Calculated properties

compound & space group & system & method & remark & result & measured \\
\hline
C12H17N3O3 & P-1 & - & r2SCAN+rVV10 & - & hole band mass in a direction inclined at 11° to [100] 12 m_0; hole effective mass at 9° from the b axis 39 m_0 & - \\
Zn4ScCa & Pmmm & (001) in-plane biaxial strain of +2% & TM & - & atomic volume 18.7 Å3/atom & - \\
RuCr3 & P4/mmm & - & DFT (r2SCAN) & doubtful & unit cell dimension a 2.926 angstrom; unit cell dimension c 6.034 angstrom; calculated density 8.261 g cm⁻³; mean nearest-neighbour distance 2.542 angstrom; minimum interatomic distance 2.522 angstrom & - \\
Tm2O2CN2 & P-3m1 & - & DFT (r2SCAN) & - & one-dimensional rms displacement of Tm atoms at 0 K 0.029 angstrom; one-dimensional rms displacement of C atoms at 0 K 0.056 angstrom; one-dimensional rms displacement of O atoms at 0 K 0.051 angstrom; one-dimensional rms displacement of N atoms at 0 K 0.063 angstrom & - \\
amorphous Si72Mg28 oxynitride with 21% N & - & - & DFT (r2SCAN) & a learned potential made the glass & energy of formation -2.476 eV per atom & - \\
cubic CdTe (111)B/orthorhombic SiS2 (100) interface & - & - & r2SCAN+rVV10 with HSE06 band edges & - & barrier height for holes going from CdTe to SiS2 2.12 eV; barrier height for electrons going from SiS2 to CdTe -0.469 eV & - \\
rock-salt LiCl & Fm-3m & - & optB86b-vdW & - & TO phonon frequency at Γ 204 cm⁻¹ & zone-centre TO phonon 191 cm⁻¹ (table mostly at 300 K) \\
Th7Fe3 & P63mc & - & DFT (r2SCAN) & - & plasma energy 1.82 eV; √⟨v_F²⟩ 1.75 ×10⁵ m/s; ρ·λ 28.3 ×10⁻¹⁶ Ω m²; minimum plasma energy ħω_p 1.61 eV; largest principal plasma frequency 1.92 eV; product of resistivity and electron mean free path along the most favourable axis 26.6 ×10⁻¹⁶ Ω m² & - \\
Ta5V & Cmmm & +2.25% biaxial strain in the (010) plane, other dimensions held & hybrid DFT (HSE06) & - & lowest optical phonon frequency at Γ (imaginary shown as negative) 65.70 cm⁻¹ & - \\
EuRhGe3 & I4mm & (101) surface, ending in Ge over Ge and Rh & DFT (r2SCAN) & - & WF 4.67 eV & - \\
CuSbAs2 & I-42d & - & DFT (r2SCAN) & - & unit cell dimension a 5.770 angstrom; unit cell dimension c 11.63 angstrom; calculated density 5.750 g cm⁻³; mean nearest-neighbour distance 2.441 angstrom; distance from antimony to the closest atom in its first coordination shell 2.659 angstrom; longest Sb–neighbour distance in the first coordination sphere 2.659 angstrom & - \\
AuK2As & Cmcm & - & DFT (r2SCAN) & - & lowest optical phonon frequency at Γ (imaginary shown as negative) 43.08 cm⁻¹ & - \\
Cs3LaTe2O9 & P63/mmc & - & DFT (r2SCAN) & - & principal component of the electric field gradient at the lanthanum site 8.34 ×10²¹ V/m²; La quadrupolar asymmetry parameter η_Q 0.00; unsigned quadrupole coupling constant (QCC) of La 41.6 MHz; highest La NQR frequency 8.91 MHz; principal component of the electric field gradient at the tellurium site 1.85 ×10²¹ V/m²; Te quadrupolar asymmetry parameter η_Q 0.00 & - \\
Rh3CoZr4 & Pm & - & DFT (r2SCAN) & - & single-crystal elastic constant C46 0.8 GPa & - \\
Ca3SeO6 & P21/c & - & DFT (r2SCAN) & - & hole effective mass m_h* at 16° from the (001) normal 4.3 m_0; b-axis hole effective mass 5.6 m_0; hole band mass in a direction inclined at 16° to [100] 8.5 m_0 & - \\
PbFe4PoO9 & Pmc21 & - & DFT (r2SCAN) & - & largest local moment 3.76 Bohr magnetons; saturation magnetic polarisation J_s 0.00 T; energy change from FM to the most stable non-FM ordering -271 meV per magnetic atom & - \\